First-principles data

SrWBS5 (P1) was studied in r2SCAN meta-GGA, where its volume of the unit cell (32 atoms) equals 708.5 Å³.

wurtzite AlN (P63mc) was studied in DFT (PBEsol), where its volume of the unit cell equals 41.84 Å³ and its number of formula units Z equals 2.

alpha-O (C2/m) was studied in HSE06+D3, where its volume of the unit cell (4 atoms) equals 75.50 Å³.

Co2Sn3Se3 (R-3) was studied in r2SCAN meta-GGA, where its volume of the unit cell (hexagonal axes, Z = 12) equals 1993 Å³.

Within MACE-MPA-0 (machine-learned potential), Cr2TaNbO8 (C222) is found to have a volume of the unit cell of 300.3 Å³ and a number of formula units Z of 2.

CaTa2O6 (P-31m) was studied in DFT (PBEsol), where its volume of the unit cell (Z = 1) equals 119.1 Å³.

Within PET-OMat-S (machine-learned potential), ErS (F-43m) is found to have a volume of the unit cell (Z = 4) of 222.7 Å³.

Y6CdTcSi8O28 (P1) was studied in r2SCAN meta-GGA, where its volume of the unit cell (44 atoms) equals 552.6 Å³ and its volume per atom equals 12.56 Å³.

Within r2SCAN meta-GGA, Ti5Sn3O (P63/mcm) is found to have a volume of the unit cell (Z = 2) of 299.3 Å³.

Sn2ZrTiO6 (R3m) was studied in r2SCAN meta-GGA, where its volume of the unit cell (hexagonal axes) equals 407.8 Å³ and its number of formula units Z equals 3.

Within r2SCANh, Fr2AgBi (Cmcm) is found to have a volume of the unit cell of 743.4 Å³ and a number of formula units Z of 4.

Within DFT (PBE), Ni3AgIn8 (P422) is found to have a volume of the unit cell (12 atoms) of 241.2 Å³ and a volume per atom of 20.10 Å³.

MgP2 (I4122) was studied in r2SCAN meta-GGA, where its volume of the unit cell equals 258.8 Å³ and its number of formula units Z equals 4.

FePd3Ni2 (Cmmm) was studied in SevenNet-0 (machine-learned potential), where its volume of the unit cell (Z = 2) equals 161.9 Å³.

Zn2STe (R3m) was studied in MACE-MPA-0 (machine-learned potential), where its volume of the unit cell (hexagonal axes) equals 296.4 Å³ and its number of atoms in the cell equals 12.

BeZn4SSe4 (R3m) was studied in MACE-MPA-0 (machine-learned potential), where its volume of the unit cell (hexagonal axes, Z = 3) equals 653.1 Å³.

Ba3AsCl3 (Pm-3m) was studied in r2SCAN+D3(BJ), where its volume of the unit cell equals 267.4 Å³ and its number of formula units Z equals 1.

Within r2SCANh, Sr2HfZrO6 (Pm) is found to have a volume of the unit cell of 184.9 Å³ and a number of atoms in the cell of 10.

Within r2SCAN+rVV10, RuVN (P3m1) is found to have a volume of the unit cell of 183.1 Å³ and a number of atoms in the cell of 18.

Within DFT-LDA, CuZn3Te4 (P-43m) is found to have a volume of the unit cell of 211.5 Å³ and a number of formula units Z of 1.

BaSiO2S (P4/mmm) was studied in PBE+D3, where its volume of the unit cell (5 atoms) equals 73.63 Å³.

Within HSE06 hybrid DFT, CsY2TlTe4 (P-6m2) is found to have a volume of the unit cell (Z = 1) of 297.0 Å³.

CsLi2YF6 (Fm-3m) was studied in HSE06 hybrid DFT, where its volume of the unit cell equals 475.6 Å³ and its number of atoms in the cell equals 40.

MgCd2ZnTe4 (I-4) was studied in r2SCAN meta-GGA, where its volume of the unit cell equals 531.2 Å³, its number of atoms in the cell equals 16 and its volume per atom equals 33.20 Å³.